Task: estimate the r²SCAN+rVV10 result for Ag₂InS₂I [Pnma, no. 62].
Answer: formation energy -0.45 eV/atom